{"compound": "Ca₃AgIn₃Si₂", "space_group": "P6̄2m, hexagonal", "method": "r²SCAN", "orbital-resolved DOS at EF for Ca 3d (eV⁻¹ per Ca atom)": 0.12, "orbital-resolved DOS at EF for Ag 4d (eV⁻¹ per Ag atom)": 0.046, "orbital-resolved DOS at EF for In 5s (eV⁻¹ per In atom)": 0.082, "orbital-resolved DOS at EF for In 5p (eV⁻¹ per In atom)": 0.16, "orbital-resolved DOS at EF for Si 3p (eV⁻¹ per Si atom)": 0.16}
{"compound": "MgSnN2", "space_group": "Pna21", "system": "Co on Sn's site", "method": "r2SCAN with HSE06 band edges", "(2+/1+) defect level below the bottom of the conduction band [eV]": 2.12, "(1+/0) defect level above the top of the valence band [eV]": 1.03, "(1+/0) defect level below the bottom of the conduction band [eV]": 1.24, "(0/1−) defect level above the top of the valence band [eV]": 1.78}
{"compound": "Sc₂V₂Ge₂N", "space_group": "I4/mmm, tetragonal", "method": "r²SCAN", "net magnetic moment μ [μB per atom]": 0.00}
{"compound": "Ce8CN3Cl4", "space_group": "R-3m", "method": "r²SCAN", "atomic volume [Å^3/atom]": 20.9}
{"compound": "Ca₈Rh₂Ge", "space_group": "Cm, monoclinic", "method": "r²SCAN", "Drude plasma energy ħΩ_p [eV]": 2.01, "square root of the mean-square Fermi velocity [×10⁵ m/s]": 2.62, "λ × ρ0 [×10⁻¹⁶ Ω m²]": 34.9, "lowest Drude plasma frequency [eV]": 1.65, "maximum Drude plasma frequency [eV]": 2.42, "product of bulk resistivity and mean free path (ρ0λ) along the optimal axis [×10⁻¹⁶ Ω m²]": 25.6}
{"compound": "Ca₆TaO₈", "space_group": "Fm3̄m, cubic", "method": "r²SCAN", "Drude plasma energy ħΩ_p [eV]": 2.08, "square root of the mean-square Fermi velocity [×10⁵ m/s]": 2.73, "λ × ρ0 [×10⁻¹⁶ Ω m²]": 32.2, "current spin polarization [%]": 12}
{"compound": "MgSn₂O₃(001)", "space_group": "Pnma, orthorhombic", "system": "top layer O, then MgSn, from the bulk band edges", "method": "HSE", "surface electron affinity [eV]": 2.92}
{"compound": "ordered Mg₀.₅Zn₀.₅Se", "space_group": "Cm, monoclinic", "system": "Se self-interstitial", "method": "HSE", "remark": "further charges may be stable", "(2+/0) defect level above the top of the valence band [eV]": 0.25, "(2+/0) defect level below the bottom of the conduction band [eV]": 2.74, "(0/2−) defect level above the top of the valence band [eV]": 2.87, "(0/2−) defect level below the bottom of the conduction band [eV]": 0.12}
{"compound": "MgGa2S3Se", "space_group": "P1", "method": "GGA-PBEsol", "atomic volume [Å^3/atom]": 22.6}
{"compound": "CuAu-ordered In₀.₅Ga₀.₅P(112)", "space_group": "P4̄m2, tetragonal", "system": "top layer P, then InGa, from the bulk band edges", "method": "HSE", "surface IP [eV]": 5.57}
{"compound": "LaPd", "space_group": "Cmcm, orthorhombic", "method": "r2SCAN+SOC", "density of states N(E) averaged over approximately EF ± 0.2 eV [states/eV per atom]": 0.750, "Fermi-surface average of vF [10⁵ m/s]": 5.065}
{"compound": "Zr₂VB₄", "space_group": "Immm, orthorhombic", "system": "+2.4% biaxial strain in the (001) plane", "method": "DFT-LDA", "density of states N(E) averaged over approximately EF ± 0.2 eV [states/eV per atom]": 0.468, "strain energy Es [meV atom⁻¹]": 15.54, "average in-plane normal stress (+ tensile, − compressive) [GPa]": 9.711}
{"compound": "Cs₂RbTiBr₆", "space_group": "Pmmn, orthorhombic", "method": "r2SCAN+U+rVV10", "CBM effective mass [m_0]": 4.10}
{"compound": "TmAcWO₆", "space_group": "P312, trigonal", "system": "O vacancy", "method": "r2SCAN with HSE06 band edges", "remark": "further charges may be stable", "unpaired electron number in the q = +2 state": 0.00, "unpaired electron number in the q = +1 state": 1, "unpaired electron number in the q = 0 state": 0.00}
{"compound": "LaMnCuSi2", "space_group": "I-4m2", "method": "r²SCAN", "Vzz(La) [×10²¹ V/m²]": 2.77, "EFG asymmetry (La)": 0.00, "La quadrupolar coupling constant CQ (absolute value) [MHz]": 13.8, "highest nuclear quadrupole resonance frequency of lanthanum [MHz]": 2.96, "Vzz(Mn) [×10²¹ V/m²]": -2.14, "EFG asymmetry (Mn)": 0.00}
{"compound": "V₂O₃F", "space_group": "Amm2, orthorhombic", "method": "r2SCAN+U", "hole effective mass along [001] [m_0]": 1.7, "hole effective mass along the b axis [m_0]": 2.2, "hole eff. mass (a direction) [m_0]": 15}
{"compound": "CuAgSn₂Zn₂Mn₂Se₈", "space_group": "C2, monoclinic", "method": "GGA-PBEsol", "density of states N(E) averaged over approximately EF ± 0.4 eV [states/eV per atom]": 0.226, "spin polarization near EF [%]": -5.29, "maximum site-projected spin moment [μ_B]": 3.980, "formation energy referenced to the I4̄ phases of CuSnZnMnSe₄ and AgSnZnMnSe₄ [meV atom⁻¹]": 1.313}
{"compound": "Sr₃Ag₂Sc₂O₅S₂", "space_group": "I4/mmm, tetragonal", "system": "free holes", "method": "r2SCAN+SOC", "thermopower at 600 K for a doping level of 1e+18 cm⁻³ [μV K⁻¹]": 680, "thermopower at 600 K for a doping level of 1e+19 cm⁻³ [μV K⁻¹]": 482, "thermopower at 600 K for a doping level of 1e+20 cm⁻³ [μV K⁻¹]": 283, "thermopower at 600 K for a doping level of 1e+21 cm⁻³ [μV K⁻¹]": 91}
{"compound": "Ti₂Zn₂NiCuAl₂", "space_group": "P4̄m2, tetragonal", "method": "GGA-PBEsol", "lowest optical-branch frequency at the BZ center (negative for an imaginary mode) [cm^-1]": 54.68, "phonon-limited in-plane resistivity ρab at 300 K [μΩ cm]": 48.00, "ρph(300 K) along c [μΩ cm]": 47.00, "e-ph coupling constant": 0.593, "conduction-electron mean free path at 300 K [nm]": 3.163}
{"compound": "TiNiPt₆", "space_group": "P4/mmm, tetragonal", "method": "r²SCAN", "shear modulus of elasticity [GPa]": 102, "modulus of elasticity [GPa]": 270}
{"compound": "InI", "space_group": "Cmcm, orthorhombic", "method": "r2SCAN+rVV10 and r2SCAN", "electron Fröhlich coupling constant": 1.42, "electron polaron binding energy [meV]": 18, "polaron effective mass m*p (electron) [m_0]": 0.31, "dimensionless Fröhlich hole–phonon coupling constant": 1.43, "hole polaron binding energy [meV]": 19, "hole-polaron mass m_pol [m_0]": 0.30}
{"compound": "Ca₂PtGe₂Si", "space_group": "Fmmm, orthorhombic", "method": "r²SCAN", "colour parameter L*": 71, "CIELAB a*": -6, "CIELAB b*": -1, "C* value in CIELAB color space": 6}
{"compound": "Tl₂InCl₃", "space_group": "Cmcm, orthorhombic", "method": "r2SCAN+rVV10", "Vzz(Tl) [×10²¹ V/m²]": -2.49, "EFG asymmetry (Tl)": 0.84, "Vzz(In) [×10²¹ V/m²]": -10.5, "EFG asymmetry (In)": 0.12, "In quadrupolar coupling constant CQ (absolute value) [MHz]": 196, "highest nuclear quadrupole resonance frequency of indium [MHz]": 32.6}
{"compound": "CaRh₄O₈", "space_group": "R3̄m, rhombohedral", "method": "r²SCAN", "mean Bader atomic volume of calcium [Å3]": 12.5, "mean Bader atomic volume of rhodium [Å3]": 11.9, "mean Bader atomic volume of oxygen [Å3]": 13.5}